Computed values

AsBaLi2(011) in No. 59 | r²SCAN+rVV10 | γ_surf: 0.52 J m⁻²